Simulation summary

KAu2SbS4 (space group I222, No. 23) was studied in r2SCAN+rVV10, where its volume equals 26.7 Å³ per atom.

Within r²SCAN, Ca2SnO2Se2 (space group C2/m, No. 12) (remark: elastically unstable) is found to have an elastic constant (C11) of 115 GPa, an elastic constant (C12) of 30.1 GPa, an elastic constant (C13) of 42.0 GPa, an elastic constant (C22) of 125 GPa, an elastic constant (C23) of 28.6 GPa and an elastic constant (C33) of 81.7 GPa.

RuPdPt6Ge4 (space group Pm) was studied in SevenNet-0 (machine-learned potential), where its lowest optical phonon at the zone centre (negative if imaginary) equals 23.16 cm⁻¹.

Within PBEsol+D3, BaMg2O3 (space group Immm) (at 8 GPa) is found to have a computed smallest direct gap of 3.431 eV.

Within r2SCAN+rVV10, C8H8AgF3N4O3S (space group P-1, No. 2) is found to have an elastic constant (C24) of -5.6 GPa, an elastic constant (C25) of -0.5 GPa, an elastic constant (C26) of -0.5 GPa, an elastic constant (C34) of -7.4 GPa, an elastic constant (C35) of 8.8 GPa and an elastic constant (C36) of -0.3 GPa.

Mg4HfO6 (space group C2, No. 5) was studied in r²SCAN, where its bulk modulus equals 140 GPa.

half-Heusler HfCoBi (space group F-43m) was studied in r2SCAN+rVV10, where its formation energy equals -0.34 eV per atom.

Within r2SCAN+SOC, SrCaSi (space group P4/nmm) is found to have a valence spin splitting of 0.00 meV, a valence spin splitting coefficient α of 0.00 eV Å, a conduction spin splitting of 0.00 meV and a conduction spin splitting coefficient α of 0.00 eV Å.

Within r2SCAN+rVV10 shifted to the HSE06 gap, Gd2SiAt2 (space group P-3m1, No. 164) is found to have a refractive index at long wavelengths of 3.63, an electronic permittivity of 13.2, a refractive index at 589 nm of 2.49, a birefringence at long wavelengths of 0.987, a birefringence at 589 nm of 1.371 and an onset of direct absorption at 1 per μm of 0.72 eV.

Within r2SCAN with HSE06 band edges, PtSi on Ga2AsSb(110) (remark: this method failed a lab check: a barrier's change between two contacts on one III–V crystal; this method failed a lab check: a barrier's change between two nitrides or other such compounds on Si or Ge) is found to have an electron barrier of 0.267 eV and a hole barrier of 0.144 eV.

NaClO3 (space group P213) was studied in r²SCAN, where its electrons per atom (filled shells, Cl 3p) equals 2.4, its band centre from the valence band top (filled shells, Cl 3p) equals -6.70 eV, its electrons per atom (filled shells, O 2p) equals 4.8 and its band centre from the valence band top (filled shells, O 2p) equals -2.73 eV.

Within r²SCAN, In6IrO12 (space group R-3, No. 148) is found to have a shear modulus of 63.5 GPa, a Young's modulus of 169 GPa, a Poisson ratio of 0.33, a density of 7.66 g/cm³, a hydrostatic bulk modulus of 170 GPa and a universal anisotropy index of 0.54.